r²SCAN+rVV10 run on C₁₂H₉CdN₃O₄ (No. 2) finished: heat of formation = -0.3 eV per atom
r²SCAN run on CaLa₃Ir₂ (No. 72) finished: Ca-site Vzz = -5.71 ×10²¹ V/m², EFG asymmetry parameter η at the Ca site = 0.01, modulus of the calcium nuclear quadrupole coupling e²Qq/h = 5.63 MHz, highest zero-field quadrupole resonance frequency of the Ca nuclei = 1.21 MHz
r²SCAN+rVV10 run on amorphous Ge28Sb13Te53Se6 (remark: a learned potential made the glass) finished: material density = 5.511 g cm⁻³, elastic modulus = 24.322 GPa, mean coordination number (MCN) = 2.774, bond length (mean) = 2.734 Å, energy of formation ΔEf = 0.011 eV per atom
r²SCAN+rVV10 run on V₂Te₂O₉ (No. 43) finished: shear modulus of elasticity = 31 GPa, Young's modulus E = 77 GPa